calcium gallium arsenide Ca3GaAs3 (Pnma) by DFT-r2SCAN -> vibrational free energy (50 K) 28 meV/atom, vibrational free energy (100 K) 25 meV/atom, vibrational free energy (200 K) 5 meV/atom, vibrational free energy (298 K) -26 meV/atom, vibrational free energy (600 K) -164 meV/atom, vibrational free energy (1000 K) -406 meV/atom
BrCl3CuGa (P1) by r²SCAN+rVV10 -> vibrational free energy (50 K) 28 meV/atom, vibrational free energy (100 K) 22 meV/atom, vibrational free energy (200 K) -2 meV/atom, vibrational free energy (298 K) -37 meV/atom, vibrational free energy (600 K) -187 meV/atom, vibrational free energy (1000 K) -445 meV/atom
strontium titanium nitride SrTiN2 (P4/nmm) by DFT-r2SCAN -> vibrational free energy (50 K) 65 meV/atom, vibrational free energy (100 K) 63 meV/atom, vibrational free energy (200 K) 53 meV/atom, vibrational free energy (298 K) 36 meV/atom, vibrational free energy (600 K) -53 meV/atom, vibrational free energy (1000 K) -227 meV/atom
SSeZr (P21/m) by r²SCAN+rVV10 -> vibrational free energy (50 K) 34 meV/atom, vibrational free energy (100 K) 30 meV/atom, vibrational free energy (200 K) 12 meV/atom, vibrational free energy (298 K) -16 meV/atom, vibrational free energy (600 K) -145 meV/atom, vibrational free energy (1000 K) -375 meV/atom
ordered Sr0.75Ca0.25Se (Cmmm) by r²SCAN+rVV10 -> vibrational free energy (50 K) 23 meV/atom, vibrational free energy (100 K) 18 meV/atom, vibrational free energy (200 K) -5 meV/atom, vibrational free energy (298 K) -40 meV/atom, vibrational free energy (600 K) -191 meV/atom, vibrational free energy (1000 K) -452 meV/atom
U2OsAl3 (P63/mmc) by DFT-r2SCAN -> vibrational free energy (50 K) 34 meV/atom, vibrational free energy (100 K) 30 meV/atom, vibrational free energy (200 K) 11 meV/atom, vibrational free energy (298 K) -18 meV/atom, vibrational free energy (600 K) -150 meV/atom, vibrational free energy (1000 K) -384 meV/atom
yttrium chloride Y2Cl3 (C2/m) by r²SCAN+rVV10 -> vibrational free energy (50 K) 31 meV/atom, vibrational free energy (100 K) 27 meV/atom, vibrational free energy (200 K) 9 meV/atom, vibrational free energy (298 K) -20 meV/atom, vibrational free energy (600 K) -153 meV/atom, vibrational free energy (1000 K) -388 meV/atom
GeO (Pca21) by r²SCAN+rVV10 -> vibrational free energy (50 K) 55 meV/atom, vibrational free energy (100 K) 53 meV/atom, vibrational free energy (200 K) 40 meV/atom, vibrational free energy (298 K) 20 meV/atom, vibrational free energy (600 K) -82 meV/atom, vibrational free energy (1000 K) -273 meV/atom